Computed values

Within HSE06, AuPd3 (I4/mmm, #139) is found to have a unit cell volume (Z = 2) of 124.9 Å³.